Computed values

Task: estimate the r²SCAN+rVV10 result for W2TeSeS2 (P3m1).
Answer: elastic stiffness constant C$_{11}$ 212 GPa, elastic stiffness constant C$_{12}$ 48.2 GPa, elastic stiffness constant C$_{13}$ 11.1 GPa, elastic stiffness constant C$_{33}$ 50.8 GPa, elastic stiffness constant C$_{44}$ 16.2 GPa and elastic stiffness constant C$_{14}$ -0.1 GPa

Q: What does DFT-r2SCAN give for RhNiY$_{3}$ (P2$_{1}$/m)?
A: The number of electrons in occupied 4d states per Y atom is 2.0, the centre of gravity of the occupied Y 4d states with respect to the Fermi energy is -2.00 eV, the number of electrons in occupied 3d states per Ni atom is 8.9, the centre of gravity of the occupied Ni 3d states with respect to the Fermi energy is -2.01 eV, the number of electrons in occupied 4d states per Rh atom is 8.4 and the centre of gravity of the occupied Rh 4d states with respect to the Fermi energy is -2.61 eV.

Q: What does r²SCAN+rVV10 give for C$_{12}$H$_{24}$CdN$_{10}$O$_{10}$ (P$\bar{1}$)?
A: The B/G ratio is 2.24, the longitudinal sound velocity v$_{L}$ is 4.09 km s⁻¹, the transverse sound velocity is 2.16 km s⁻¹, the mean acoustic wave velocity is 2.42 km s⁻¹, the Debye temp. is 349 K and the κ$_{L}$,min is 1.1 W/m-K.

Q: What does r²SCAN+rVV10 give for TaTlSe$_{3}$ (Pnma)?
A: The average Bader volume of Tl is 27.3 Å^3, the average Bader volume of Ta is 13.6 Å^3 and the average Bader volume of Se is 29.2 Å^3.

Task: estimate the DFT-r2SCAN result for 119Sn Mössbauer spectroscopy of Sn$_{2}$RhBa$_{6}$ (P2$_{1}$/c).
Answer: Sn Mössbauer isomer shift with respect to CaSnO$_{3}$ or SnO$_{2}$ 2.00 mm/s, Sn quadrupole splitting -0.39 mm/s, V$_{zz}$ at the Sn nucleus 4.41 ×10²¹ V/m² and EFG asymmetry (Sn) 0.69

Q: What does r²SCAN+rVV10 with HSE06 band edges give for V$_{2}$O$_{5}$(001) deposited on InN(0001)A?
A: The valence-band edge of V$_{2}$O$_{5}$ above that of InN is -1.10 eV and the conduction-band edge of V$_{2}$O$_{5}$ above that of InN is 1.05 eV.

Task: estimate the DFT-r2SCAN result for CuAl5Se8 (C2) (remark: signs depend on the cell's orientation).
Answer: linear electrooptic coefficient r12 (ionic term) -0.26 pm/V, linear electrooptic coefficient r61 (ionic term) -0.22 pm/V, linear electrooptic coefficient r32 (ionic term) 0.26 pm/V, linear electrooptic coefficient r43 (ionic term) 0.26 pm/V, linear electrooptic coefficient r22 (ionic term) -0.11 pm/V and linear electrooptic coefficient r52 (ionic term) 0.03 pm/V

Task: estimate the DFT-HSE06 result for C18H17ClFNOS (P21).
Answer: calculated direct gap E$_{g}$^dir 3.90 eV and calculated band gap with SOC 3.87 eV

Q: What does r²SCAN+U give for MoNbSr$_{2}$O$_{6}$ (P2$_{1}$/c)?
A: The number of electrons in occupied 4d states per Nb atom is 2.6, the centroid of the occupied Nb 4d PDOS (E$_{VBM}$ = 0) is -5.38 eV, the number of electrons in occupied 4d states per Mo atom is 4.1, the centroid of the occupied Mo 4d PDOS (E$_{VBM}$ = 0) is -3.24 eV, the number of electrons in occupied 2p states per O atom is 5.1 and the centroid of the occupied O 2p PDOS (E$_{VBM}$ = 0) is -3.96 eV.

Task: estimate the r²SCAN+rVV10 result for CuGdBaTe$_{3}$ (Cmcm) (temperature: 300 K).
Answer: third- to second-order force ratio F$_{3}$/F$_{2}$ in percent at classical thermal displacements 21, four-phonon share of heat-carrying phonon scattering in per cent 13 and coherence contribution to lattice thermal conductivity in percent 9

Q: What does DFT-r2SCAN give for barium calcium tungsten oxide (Ba$_{2}$CaWO$_{6}$) (R$\bar{3}$)?
A: The electron effective mass is 0.90 m0.

Q: What does r²SCAN+rVV10 give for ReTl$_{2}$I$_{2}$Cl$_{4}$ (C2/m)?
A: The volume per atom is 30 Å3/atom.